DFT results

We ran r2SCAN on Fr3AuSi4 [Pmmn, No. 59] and found that its ⟨q_Bader⟩(Fr) is 0.74 e, its ⟨q_Bader⟩(Au) is -0.96 e and its ⟨q_Bader⟩(Si) is -0.31 e. In the lab, Co3(PO4)2·8H2O (C2/m) shows a density of 2.769 g/cm³ (298 K). When Co3(PO4)2·8H2O [C2/m] is calculated with r2SCAN+U+rVV10, the distance to the convex hull is 0.0 meV per atom and the volumetric mass density is 2.91 g/cm^3. When NiPtAl2 [P4/mmm] (+4.5% shear strain between [100] and [001]) is calculated with PBEsol, the average DOS within approximately ±0.2 eV of the Fermi level is 0.415 states/eV per atom, the average Fermi velocity is 6.587 10⁵ m/s, the E_strain is 9.118 meV per atom and the shearing stress (τ) is 4.987 GPa. When Sc2Ru5ZnB2 [P4/mbm, No. 127] is calculated with r2SCAN, the bare intraband plasma frequency ħω_p is 3.99 eV, the smallest principal Drude plasma energy ħω_p is 2.42 eV, the energy of the lowest plasmon mode is 9.21 eV, the −ε′/ε″ (633 nm) is 0.22, the solar-weighted absorptance of an optically thick sample is 40 % and the visible light transmission (VLT) through a 10 nm film is 34 %. When TiNi2Pd [P4/mmm, No. 123] is calculated with r2SCAN, the ⟨q_Bader⟩(Ti) is 1.51 e, the ⟨q_Bader⟩(Ni) is -0.35 e and the ⟨q_Bader⟩(Pd) is -0.80 e. When Y4PoTe3 [Pm-3m, No. 221] is calculated with r2SCAN (remark: doubtful: the cell and its end members may not have kept one structure), the mixing enthalpy with respect to Fm-3m YPo and Fm-3m YTe is 7.550 meV per atom. When Pnma SrHfO3(001) on F-43m InSb(110) is calculated with r2SCAN+rVV10 with HSE06 band edges, the valence-band edge of SrHfO3 above that of InSb is -3.47 eV and the conduction-band edge of SrHfO3 above that of InSb is 2.18 eV. When Zr3Rh4Sn [Pm, No. 6] is calculated with r2SCAN, the unscreened plasma frequency is 2.60 eV, the √⟨v_F²⟩ is 3.05 ×10⁵ m/s, the ρλ is 23.5 ×10⁻¹⁶ Ω m², the ωp,min is 2.37 eV, the largest principal plasma frequency is 2.74 eV and the resistivity–mean free path product along the best axis is 21.1 ×10⁻¹⁶ Ω m². When C12H16K2N12O16Zn [C2/m, No. 12] is calculated with HSE06, the calculated direct band gap is 6.22 eV and the calculated E_gap with SO coupling is 6.17 eV. We ran r2SCAN+rVV10 on rocksalt LaSe and found that its PDOS(EF) of lanthanum 5d orbitals per eV per atom of La is 0.87, its PDOS(EF) of lanthanum 4f orbitals per eV per atom of La is 0.23 and its PDOS(EF) of selenium 4p orbitals per eV per atom of Se is 0.066. When the (001) surface of Ag2PdF6 [P42/mnm] (ending in Ag over 2 F, from the bulk band edges) is calculated with r2SCAN, the E_vac − E_CBM is 5.20 eV. We ran r2SCAN on Be2ZnHgSe4 [I-4] and found that its frequency of the lowest Γ-point optical mode (negative values denote imaginary frequencies) is 55.96 cm-1, its average high-frequency dielectric constant is 6.894, its polarization-averaged long-wavelength refractive index is 2.626 and its extraordinary minus ordinary refractive index is -0.117. We ran r2SCAN+rVV10 on WSi2 (101) (I4/mmm) on a La2Zr2O7 (110) (Fd-3m) substrate and found that its shortest interatomic distance across the interface is 1.72 Å and its dipole potential step across the interface is 2.34 eV. When PdRh3Te6 [R3, No. 146] is calculated with r2SCAN, the reflectivity for light of wavelength 450 nm is 53 %, the reflectivity for light of wavelength 550 nm is 52 %, the reflectivity for light of wavelength 633 nm is 50 % and the reflectivity for light of wavelength 650 nm is 50 %. We ran r2SCAN on LaPd2Cu [I4/mmm] and found that its calculated E_gap is 0.00 eV. When La2FeZnN [P4/mmm, No. 123] is calculated with r2SCAN, the color coordinate L* is 77, the a* is 0.00, the yellowness (b*) is -2 and the chroma C* is 2. When Sr4RhPt [C2/c] is calculated with r2SCAN, the C44 is 14.2 GPa, the C55 is 15.7 GPa, the C66 is 5.5 GPa, the C15 is 5.2 GPa, the C25 is 3.9 GPa and the C35 is 2.6 GPa. When Zr4N3 [R-3m] is calculated with r2SCAN, the average DOS within approximately ±0.2 eV of the Fermi level is 0.526 states/eV per atom. We ran r2SCAN+rVV10 on SnO2 (100) (P4_2/mnm) on an YF3 (111) (Pnma) substrate and found that its work of separation (WoS) is 1.34 J/m2, its shortest interatomic distance across the interface is 2.08 Å and its dipole potential step across the interface is 0.777 eV. We ran r2SCAN on ScSn2 on SiGe(110) and found that its areal energy density of the interface is 0.45 J/m2. We ran r2SCAN+rVV10 with HSE06 band edges on Cmce FeSi2(010) on C2/c Y2SiO5(11-1) and found that its valence-band edge of FeSi2 above that of Y2SiO5 is 4.12 eV and its conduction-band edge of FeSi2 above that of Y2SiO5 is -0.81 eV. When CaMgPt [P-62m] is calculated with r2SCAN, the calculated E_gap with SO coupling is 0.00 eV. When La2AsBr2 [C2/m, No. 12] is calculated with vdW-DF-cx, the average DOS within approximately ±0.4 eV of the Fermi level is 0.329 states/eV per atom. We ran r2SCAN on the (101) surface of HgCd2Te3 [Cc] and found that its specific surface energy is 0.23 J/m2.